| Crystal | Space group | Method | Result |
|---|---|---|---|
| NbRu | P4/nmm | AM05 | unit cell volume (4 atoms) 62.24 Å³; volume per atom 15.56 Å³ |
| Zn2HgSe2Te | Cm | DFT (LDA) | unit cell volume (12 atoms) 307.2 Å³ |
| LiAgCu16 | C2/m | DFT-HSE06 | unit cell volume (Z = 2) 446.1 Å³ |
| NaIn2ClBr2 | I4/mmm | DFT-PBEsol | unit cell volume (12 atoms) 375.5 Å³; volume per atom 31.30 Å³ |
| AcIn3Al8Sb12 | P1 | HSEsol | unit cell volume 736.3 Å³; number of atoms in the cell 24; volume per atom 30.68 Å³ |
| PtAg3 | I4/mmm | r2SCAN+SOC | unit cell volume 132.9 Å³; number of formula units Z 2 |
| Ni5Bi3In4 | P3m1 | PET-OMat-S (machine-learned potential) | unit cell volume 249.1 Å³; number of formula units Z 1 |
| NbVF8 | Cmmm | r2SCAN+U | unit cell volume (20 atoms) 250.8 Å³; volume per atom 12.54 Å³ |
| Sn3GeSi2 | Cm | PET-OMat-S (machine-learned potential) | unit cell volume 340.3 Å³; number of formula units Z 2; volume per atom 28.36 Å³ |
| Ta6W4CuRh | I4/mmm | HISS | unit cell volume (Z = 2) 392.6 Å³ |
| Al4Se5S | Cm | r2SCAN+D3(BJ) | unit cell volume (20 atoms) 444.9 Å³ |
| dithallium tritelluride (Tl2Te3) | C2/c | DFT-r2SCAN | unit cell volume (20 atoms) 695.6 Å³ |
| Mo2SnC | P-6m2 | BLYP | unit cell volume (Z = 1) 62.03 Å³ |
| Cd7Te6S | R3m | r2SCAN+rVV10 | unit cell volume (hexagonal axes, 42 atoms) 1392 Å³ |
| Ti2TaSn | P4/mmm | PET-OMat-S (machine-learned potential) | unit cell volume (4 atoms) 73.26 Å³ |
| Hf2InTe4 | P2/m | DFT-HSE06 | unit cell volume (Z = 1) 237.4 Å³ |
| lanthanum cobaltite (LaCoO3) | R-3c | DFT-HSE06 | unit cell volume (hexagonal axes, Z = 6) 326.4 Å³; volume per atom 10.88 Å³ |
| InAlP2 | P-4m2 | DFT-PBEsol | unit cell volume 90.98 Å³; number of formula units Z 1; volume per atom 22.74 Å³ |
| Mn7Be4Si10 | I4/mmm | DFT-PBEsol | unit cell volume 440.6 Å³; number of atoms in the cell 42 |
| Mn4InAl | Cmmm | PET-OMat-S (machine-learned potential) | unit cell volume 157.3 Å³; number of atoms in the cell 12 |
| C18H12N2O | Pc | r2SCAN+rVV10 | unit cell volume 618.4 Å³; number of atoms in the cell 66 |
| body-centered cubic niobium | - | DFT (LDA) | unit cell volume (2 atoms) 34.30 Å³ |
| NbPtSn | F-43m | DFT-PBE | unit cell volume 251.0 Å³; number of formula units Z 4 |
| CaCdBr2 | R-3m | r2SCAN+rVV10 | unit cell volume (hexagonal axes, Z = 3) 468.7 Å³; volume per atom 39.06 Å³ |